Simulation summary

r2SCAN predicts that hexagonal gallium mononitride (ε_[11̄00] = -1.2%, uniaxial) has a lowest optical phonon at the zone centre (negative if imaginary) of 138.4 cm⁻¹, a mean lattice thermal conductivity at 300 K of 243.0 W/(m K), a lattice thermal conductivity across the c axis at 300 K of 243.8 W/(m K), a lattice thermal conductivity along the c axis at 300 K of 241.2 W/(m K) and a mean lattice thermal conductivity at 300 K with a single isotope of each element of 336.5 W/(m K). Measurements on GaN (P63mc) find a thermal conductivity of 2 W/(cm K) (single crystal, 1e+18 carriers per cm³, in the basal plane, 298 K, n-type, laser flash) and a thermal conductivity of 200 W/(m K) (single crystal, 1e+18 carriers per cm³, along c, 298 K, n-type, laser flash). Measurements on unstrained GaN (wurtzite, P63mc) find a thermal conductivity of 2.3 W/(cm K), or 230 W/(m K) (298 K).
PBEsol predicts that CuZnHgBSe₄ [I4̄] has a lowest optical phonon at the zone centre (negative if imaginary) of 39.72 cm⁻¹.
r2SCAN predicts that Na₃In₂GaO₆ [P3̄1m] has a lowest optical phonon at the zone centre (negative if imaginary) of 87.00 cm⁻¹, a mean electronic relative permittivity of 3.470, a long-wavelength refractive index (mean over directions) of 1.863 and a birefringence (extraordinary less ordinary index) of -0.197.
PET-OMAD-S (machine-learned potential) gives silver orthothiophosphate [P4̄3m] a lowest optical phonon at the zone centre (negative if imaginary) of 38.46 cm⁻¹.